Simulation summary

| Crystal | Space group | Method | Remark | Result |
|---|---|---|---|---|
| FeGe$_2$HfMn | I$\bar{4}$m2 | LDA | - | conventional cell volume 141.3 Å³; number of formula units Z 2 |
| NiTaTi$_2$ | P4/mmm | HISS | - | conventional cell volume (4 atoms) 61.70 Å³ |
| BaCuFTe | P4/nmm | LDA | - | conventional cell volume (Z = 2) 170.7 Å³; volume per atom 21.34 Å³ |
| Y5Ni3 | Cmcm | r2SCAN | - | conventional cell volume (Z = 4) 753.9 Å³ |
| AgNb | P4/nmm | PBEsol | - | conventional cell volume 69.37 Å³; number of formula units Z 2 |
| ordered GaAs$_{0.2}$Sb$_{0.8}$ | P4/mmm | r2SCAN | - | conventional cell volume (10 atoms) 222.7 Å³ |
| Ag$_2$AuCd$_5$ | Immm | r2SCAN | doubtful: two programs disagree under PBEsol | conventional cell volume 307.5 Å³; number of formula units Z 2; volume per atom 19.22 Å³ |
| As$_2$Ni$_5$Sn | I4/mmm | r2SCAN+rVV10 | - | conventional cell volume 240.8 Å³; number of atoms in the cell 16 |
| CSi$_7$Sn$_2$ | R3m | PET-OMAD-S (machine-learned potential) | - | conventional cell volume (hexagonal axes, Z = 3) 610.6 Å³ |
| AgO$_8$Ta$_3$ | C2/c | r2SCAN | - | conventional cell volume 598.1 Å³; number of atoms in the cell 48 |
| AlFeO$_6$Rh$_2$ | P$\bar{6}$m2 | PBE+U | - | conventional cell volume (Z = 1) 106.5 Å³ |
| YHfB4 | Immm | r2SCAN | - | conventional cell volume 131.2 Å³; number of atoms in the cell 12 |
| AlPt$_5$Zr | P4/mmm | r2SCAN | - | conventional cell volume 113.7 Å³; number of atoms in the cell 7 |
| SnV$_5$ | Cmmm | PBEsol | - | conventional cell volume (12 atoms) 169.6 Å³ |
| Be$_2$RhTi | Fm$\bar{3}$m | r2SCAN | - | conventional cell volume (Z = 4) 180.8 Å³; volume per atom 11.30 Å³ |
| MoO3-II | P21/m | rev-vdW-DF2 | - | conventional cell volume (8 atoms) 102.0 Å³ |